r2SCAN run on Sr2MgNbO6 [Fm-3m] finished: TC = 131 K, mean-field estimate of the ordering temperature = 189 K, Weiss temperature θW = 189 K, total magnon bandwidth W_mag = 947 meV
r2SCAN+U run on monoclinic VMnTlF6 [C2, monoclinic] finished: TC = 11 K, mean-field estimate of the ordering temperature = 31 K, Weiss temperature θW = 22 K, total magnon bandwidth W_mag = 11 meV
r2SCAN run on triclinic PdAgNa2Br6 [P1, triclinic] finished: TC = 155 K, mean-field estimate of the ordering temperature = 192 K, Weiss temperature θW = 192 K, total magnon bandwidth W_mag = 145 meV
r2SCAN run on tetragonal ReZnSr2O6 [I4/m, tetragonal] finished: TC = 127 K, mean-field estimate of the ordering temperature = 165 K, Weiss temperature θW = 165 K, total magnon bandwidth W_mag = 168 meV
r2SCAN run on cubic Bi3Sc4 [I-43d, cubic] finished: TC = 599 K, mean-field estimate of the ordering temperature = 794 K, Weiss temperature θW = 794 K, total magnon bandwidth W_mag = 886 meV
r2SCAN run on tetragonal FeHfMgSc [P4mm, tetragonal] finished: TC = 430 K, mean-field estimate of the ordering temperature = 708 K, Weiss temperature θW = 708 K, total magnon bandwidth W_mag = 593 meV
r2SCAN run on Ba2SrSbO6 [Fm-3m] finished: TC = 110 K, mean-field estimate of the ordering temperature = 159 K, Weiss temperature θW = 159 K, total magnon bandwidth W_mag = 683 meV
r2SCAN run on cubic SnRhRuTi [F-43m, cubic] finished: TC = 230 K, mean-field estimate of the ordering temperature = 301 K, Weiss temperature θW = 296 K, total magnon bandwidth W_mag = 580 meV
r2SCAN run on orthorhombic Co6NbTi5 [Immm, orthorhombic] finished: TC = 546 K, mean-field estimate of the ordering temperature = 674 K, Weiss temperature θW = 663 K, total magnon bandwidth W_mag = 543 meV
r2SCAN run on tetragonal AgPd8 [I4/mmm, tetragonal] finished: TC = 111 K, total magnon bandwidth W_mag = 466 meV